First-principles data

tetragonal CoGa$_{2}$Se$_{4}$ (I$\bar{4}$2m) by LDA => net moment 0.00 μB/formula unit